Within r2SCAN meta-GGA, LaScMoO6 (P312, No. 149) is found to have an average Bader volume of La of 19.3 Å³, an average Bader volume of Sc of 8.2 Å³, an average Bader volume of Mo of 8.4 Å³ and an average Bader volume of O of 14.7 Å³.